When ScPd₃Ga (space group Cmcm) is calculated with r2SCAN, the mean imaginary dielectric constant ε₂ due to interband transitions at wavelengths of 800 to 2500 nm is 29.
We ran HSE06 with spin–orbit coupling on electrons in SeS2 (space group C2) and found that its thermopower at 900 K for a doping level of 1e+18 cm⁻³ is -739 uV/K, its thermopower at 900 K for a doping level of 1e+19 cm⁻³ is -541 uV/K, its thermopower at 900 K for a doping level of 1e+20 cm⁻³ is -349 uV/K and its thermopower at 900 K for a doping level of 1e+21 cm⁻³ is -186 uV/K.
When a 2D form of LiC₁₂ (space group P6/mmm) (layer count 3) is calculated with rev-vdW-DF2, the cleaving energy is 0.46 J/m^2.
We ran r2SCAN on NbW₂Ir₃ (space group P4/mmm) and found that its electronic DOS at the Fermi energy is 0.53 per eV per atom.
We ran r2SCAN on V₄Mo₃ (space group R-3m) and found that its cell parameter a is 4.288 Å and its unit-cell parameter c is 18.68 Å.
When FeNi2Pt6 (space group Fmmm) is calculated with r2SCAN, the mean atoms-in-molecules (AIM) basin volume for Fe is 9.2 Å³, the mean atoms-in-molecules (AIM) basin volume for Ni is 9.8 Å³ and the mean atoms-in-molecules (AIM) basin volume for Pt is 16.2 Å³.
We ran r2SCAN on Sc₆SnGe₂Se₃ (space group C2/m) and found that its interband imaginary permittivity ε″ at 0.5 eV is 19, its interband imaginary permittivity ε″ at 0.75 eV is 16, its interband imaginary permittivity ε″ at 1 eV is 16, its interband imaginary permittivity ε″ at 1.25 eV is 16, its interband imaginary permittivity ε″ at 1.5 eV is 18 and its interband imaginary permittivity ε″ at 2 eV is 14.
We ran r²SCAN+U+rVV10 on RbMnPuBr₆ (space group P-31c) and found that its magnetic moment per atom is 0.00 μB/atom.
We ran r2SCAN on amorphous Zr36Hf23Al22Si19 oxynitride with 37% N (remark: a learned potential made the glass) and found that its static dielectric constant is 16.434.
We ran r²SCAN+rVV10 on CsYbGaTe₃ (space group Cmcm) and found that its EFG Vzz (Cs) is 2.47 ×10²¹ V/m², its EFG asymmetry (Cs) is 0.22, its size of the Cs NMR quadrupolar coupling CQ is 0.204 MHz, its highest nuclear quadrupole resonance frequency of cesium is 0.044 MHz, its EFG Vzz (Ga) is 4.79 ×10²¹ V/m² and its EFG asymmetry (Ga) is 0.97.
When Ag₂CuO₂ (space group Immm) is calculated with r²SCAN+U, the EFG Vzz (Ag) is -11.5 ×10²¹ V/m², the EFG asymmetry (Ag) is 0.48, the EFG Vzz (Cu) is -2.93 ×10²¹ V/m², the EFG asymmetry (Cu) is 0.31, the size of the Cu NMR quadrupolar coupling CQ is 15.6 MHz and the highest nuclear quadrupole resonance frequency of copper is 7.93 MHz.
When CsKBa₂Sb₂ (space group P-6m2) (2/2 SL) is calculated with PET-OMAD-S+D3(BJ) (machine-learned potential), the G_VRH is 18.02 GPa, the E_Hill is 44.17 GPa, the polycrystalline Poisson's ratio ν (Hill average) is 0.226, the aggregate compressional wave velocity VP is 3.117 km/s, the speed of sound (shear waves, polycrystal) is 1.855 km/s and the Debye characteristic temperature from elastic data is 184.4 K.